rhombohedral Bi$_2$MnTe$_4$ in R$\bar{3}$m, #166 | r2SCAN+rVV10 | cell volume (hexagonal axes): 671.4 Å³ | number of formula units Z: 3
tetragonal Ti$_4$Si in P4/nmm, #129 | r2SCAN meta-GGA | cell volume: 167.7 Å³ | number of formula units Z: 2 | volume per atom: 16.77 Å³
PtAu3Cu2Al10 in Amm2 | EAM (force field) (remark: doubtful: it relaxed to a cell whose proportions differ from the given one's by over 8%) | cell volume V (Z = 2): 511.5 Å³
orthorhombic TiW$_2$Al$_6$ in C222, #21 | r2SCAN meta-GGA | volume of the unit cell: 280.4 Å³ | number of atoms in the cell: 18
AlB2-type CaSi2 in P6/mmm | mBEEF | volume of the unit cell (3 atoms): 61.33 Å³
Ca3Y2Mn4O11 in P1 | r2SCAN+U | unit cell volume (Z = 1): 274.4 Å³
orthorhombic HfZr$_2$N$_3$ in Immm, #71 | PET-OMAD-S (machine-learned potential) | cell volume V: 139.7 Å³ | number of atoms in the cell: 12
monoclinic MgVI$_4$ in P2/m, #10 | vdW-DF-cx | unit-cell volume (Z = 1): 190.8 Å³ | volume per atom: 31.80 Å³
tetragonal CmCo$_2$ in I4$_1$/amd, #141 | r2SCAN meta-GGA | volume of the conventional unit cell (12 atoms): 190.1 Å³
rhombohedral ZnGeN$_2$ in R3m, #160 | PBE+D3(BJ) | volume of the unit cell (hexagonal axes): 142.1 Å³ | number of formula units Z: 3 | volume per atom: 11.84 Å³
tetragonal CuTlTe$_2$ in I$\bar{4}$2d, #122 | DFT (PBEsol) | cell volume: 490.2 Å³ | number of formula units Z: 4
RbK3S4 in P-3m1 | r2SCAN+rVV10 | conventional cell volume: 243.2 Å³ | number of formula units Z: 1
tetragonal FePt$_2$Co in P4/mmm, #123 | r2SCAN meta-GGA | volume of the conventional unit cell: 54.60 Å³ | number of atoms in the cell: 4
triclinic Cu$_3$Ag$_3$O$_2$ in P1, #1 | MACE-MPA-0 (machine-learned potential) | cell volume (8 atoms): 107.3 Å³
tetragonal ScPt$_6$Ag in P4/mmm, #123 | HSE06 hybrid DFT | cell volume V (8 atoms): 124.8 Å³
BaGa2Si2O8 in C2/c | r2SCAN+rVV10 | unit cell volume (Z = 8): 1517 Å³ | volume per atom: 14.59 Å³
trigonal NaLiZnO$_2$ in P3m1, #156 | PET-OMat-S (machine-learned potential) | unit cell volume: 56.36 Å³ | number of formula units Z: 1
Li2AuBr in Fm-3m | PET-MAD-S 1.6 (machine-learned potential) | cell volume (16 atoms): 315.2 Å³ | volume per atom: 19.70 Å³
tetragonal Fe$_2$TiO$_4$ in I4$_1$/amd, #141 | PBE+U | unit cell volume: 321.7 Å³ | number of formula units Z: 4
orthorhombic InScAlAs$_3$ in Imm2, #44 | DFT (PBE) | volume of the unit cell (Z = 2): 328.4 Å³
trigonal CeCdN$_2$ in P3m1, #156 | r2SCAN meta-GGA | cell volume V (4 atoms): 64.20 Å³
monoclinic Sc$_2$InAlN$_4$ in P2/m, #10 | SevenNet-l3i5 (machine-learned potential) | volume of the conventional unit cell (8 atoms): 90.09 Å³
BeCdSn2P4 in I-4 | HSE06 hybrid DFT | volume of the unit cell (Z = 2): 358.9 Å³ | volume per atom: 22.43 Å³
tetragonal Y$_2$ScInN$_4$ in P4/mmm, #123 | DFT (PBEsol) | unit cell volume: 105.7 Å³ | number of atoms in the cell: 8
tetragonal WMo$_2$ in P4/mmm, #123 | EAM (force field) | cell volume V: 94.82 Å³ | number of atoms in the cell: 6 | volume per atom: 15.80 Å³
tetragonal CdHg$_4$S$_2$Se$_3$ in I$\bar{4}$m2, #119 | DFT (PBEsol) | volume of the conventional unit cell: 548.4 Å³ | number of formula units Z: 2
orthorhombic ordered Zn$_{0.2}$Hg$_{0.8}$S in F222, #22 | PET-MAD-S 1.6+D3(BJ) (machine-learned potential) | volume of the unit cell: 970.5 Å³ | number of atoms in the cell: 40 | volume per atom: 24.26 Å³
trigonal AuSbSe$_2$ in P3m1, #156 | PET-OMAD-S (machine-learned potential) | unit cell volume: 115.5 Å³ | number of atoms in the cell: 4
Nb3Pt2 in I4/mmm | HSE06 hybrid DFT | conventional cell volume (10 atoms): 164.3 Å³
monoclinic Ag$_3$Mg$_2$BiO$_6$ in C2/m, #12 | HSE06 hybrid DFT | cell volume V (Z = 2): 326.6 Å³
trigonal W$_2$Mo$_2$SSe$_7$ in P3m1, #156 | PBE+D3(BJ) | cell volume (12 atoms): 233.7 Å³
orthorhombic ZnAlPS in Pmm2, #25 | r2SCAN meta-GGA | volume of the unit cell: 80.08 Å³ | number of formula units Z: 1 | volume per atom: 20.02 Å³